trigonal Y<sub>2</sub>AgAu<sub>3</sub> (space group P-3m1)
functional: r2SCAN meta-GGA
E_above_hull: 58 meV atom⁻¹
E<sub>coh</sub>: 4.29 eV/atom
N(E<sub>F</sub>): 0.54 per eV per atom
bare electronic specific heat coefficient γ: 7.68 mJ/(mol K²)
theoretical density: 11.41 g/cc
formation energy with SOC: -0.742 eV/atom

Sc6NiIr5 (space group Cmmm)
functional: r2SCAN meta-GGA
E_above_hull: 4 meV atom⁻¹
E<sub>coh</sub>: 6.39 eV/atom
N(E<sub>F</sub>): 0.31 per eV per atom
bare electronic specific heat coefficient γ: 8.9 mJ/(mol K²)
theoretical density: 10.85 g/cc
formation energy with SOC: -1.003 eV/atom

rhombohedral NiTeS<sub>2</sub> (space group R-3m), (11-20) facet, 3.4 Å thick film
functional: PBEsol+DMFT
electronic specific-heat coefficient γ: 5.384 mJ/(mol K²)

Ca4H5F3 (space group P-43m)
functional: r2SCAN meta-GGA
isotropically averaged linear thermal expansion coefficient (TEC) at 300 K: 14.83 ppm/°C
overall Grueneisen parameter (T = 300 K): 1.380
C<sub>p</sub>(300 K): 192.4 J/(mol K)
298.15 K entropy: 189.7 J/(mol K)

rhombohedral Mo<sub>2</sub>Mn<sub>3</sub>Si (space group R-3m)
functional: r2SCAN meta-GGA
E_above_hull: 60 meV atom⁻¹
E<sub>coh</sub>: 4.42 eV/atom
N(E<sub>F</sub>): 0.58 per eV per atom
bare electronic specific heat coefficient γ: 8.22 mJ/(mol K²)
theoretical density: 8.09 g/cc

BaY2CuO5 (space group Pnma)
functional: r2SCAN meta-GGA
C<sub>V</sub> at 50 K: 32.4 J/(mol K)
C<sub>V</sub> at 100 K: 86.4 J/(mol K)
C<sub>V</sub> at 200 K: 156.6 J/(mol K)
C<sub>V</sub> at 298 K: 187.2 J/(mol K)
C<sub>V</sub> at 600 K: 214.2 J/(mol K)
C<sub>V</sub> at 1000 K: 220.5 J/(mol K)

tetragonal La<sub>5</sub>Cu (space group P4/mmm)
functional: r2SCAN meta-GGA
E_above_hull: 10 meV atom⁻¹
E<sub>coh</sub>: 3.97 eV/atom
N(E<sub>F</sub>): 1.25 per eV per atom
bare electronic specific heat coefficient γ: 17.70 mJ/(mol K²)
theoretical density: 6.27 g/cc

monoclinic diarsenic pentoxide (As2O5) (space group C2/c)
functional: a learned potential, harmonic, at constant volume, without any electrons' part, on a structure that the potential relaxed and DFT didn't
harmonic heat capacity at 298 K by a learned potential: 115.5 J/(mol K)
measured: As2O5 (P212121): heat capacity = 115.9 J/(mol K) (298.15 K)